When HfAs$_2$O$_5$ (C2/c, #15) is calculated with r²SCAN, the total moment μ$_{tot}$ is 0.00 μB per formula unit.

When SmCr$_2$Si$_2$ (I4/mmm, #139) is calculated with r²SCAN (remark: 4f moments left out), the total moment μ$_{tot}$ is 0.00 μB per formula unit.

When ZrCl$_2$F$_2$ (I4/mmm, #139) is calculated with r²SCAN+rVV10, the total moment μ$_{tot}$ is 0.00 μB per formula unit.

We ran r²SCAN on CsMnRhAs$_2$ (I$\bar{4}$m2, #119) and found that its total moment μ$_{tot}$ is 1.97 μB per formula unit.

When BaAlGe5O2N7 (P1) is calculated with r²SCAN, the total moment μ$_{tot}$ is 0.00 μB per formula unit.

We ran LDA on Pd2NiAu (R-3m) and found that its total moment μ$_{tot}$ is 1.20 μB per formula unit.

We ran r²SCAN on CaOs$_2$Ge$_2$ (I4/mmm, #139) and found that its total moment μ$_{tot}$ is 0.00 μB per formula unit.

When cinnabar HgTe (P3$_1$21, #152) is calculated with rVV10, the total moment μ$_{tot}$ is 0.00 μB per formula unit.

When PdCrCl$_6$ (C2, #5) is calculated with r²SCAN+U+rVV10 (remark: the magnetic order is undecided), the total moment μ$_{tot}$ is 2.0 μB per formula unit.

When Zr$_{10}$Sb$_6$I (P$\bar{3}$1m, #162) is calculated with r²SCAN+rVV10, the total moment μ$_{tot}$ is 0.00 μB per formula unit.

When Hf$_2$MoRe$_3$ (Ama2, #40) is calculated with r²SCAN, the total moment μ$_{tot}$ is 0.00 μB per formula unit.

When Ti3Mo3Si2B (P-62m) is calculated with r²SCAN, the total moment μ$_{tot}$ is 0.00 μB per formula unit.

We ran GGA-PBEsol on Pd5Au2O8 (P41212) and found that its total moment μ$_{tot}$ is 0.00 μB per formula unit.

We ran r²SCAN on Sr$_3$Rh$_7$Cu$_8$ (Cmmm, #65) and found that its total moment μ$_{tot}$ is 0.00 μB per formula unit.

When MnCo$_3$ (P4/mmm, #123) is calculated with GGA-PBEsol, the total moment μ$_{tot}$ is 8.13 μB per formula unit.

When ScHf$_3$N$_4$ (Pm$\bar{3}$m, #221) is calculated with r²SCAN+rVV10, the total moment μ$_{tot}$ is 0.00 μB per formula unit.

We ran LDA on RuCo$_2$PdNi$_4$ (P$\bar{4}$m2, #115) (remark: another spin order may be lower) and found that its total moment μ$_{tot}$ is 4.33 μB per formula unit.

We ran r²SCAN on SrY(BO$_3$)$_2$ (R$\bar{3}$, #148) and found that its total moment μ$_{tot}$ is 1.0 μB per formula unit.

We ran r²SCAN on Ag6PdF8 (P-31m) and found that its total moment μ$_{tot}$ is 0.00 μB per formula unit.

We ran r²SCAN on Sr$_4$BiO$_7$ (P2$_1$, #4) (remark: the magnetic order is undecided) and found that its total moment μ$_{tot}$ is 1.00 μB per formula unit.

When MnFeZn$_4$ (Immm, #71) is calculated with r²SCAN (remark: another spin order may be lower), the total moment μ$_{tot}$ is 6.2 μB per formula unit.

We ran r²SCAN+rVV10 on Li$_2$NH (Pnma, #62) and found that its total moment μ$_{tot}$ is 0.00 μB per formula unit.

When SbVSe$_4$ (P$\bar{6}$m2, #187) is calculated with optB88-vdW (remark: another spin order may be lower), the total moment μ$_{tot}$ is 0.94 μB per formula unit.

We ran r²SCAN+U on Co3In2O8 (C2/m) and found that its total moment μ$_{tot}$ is 1.00 μB per formula unit.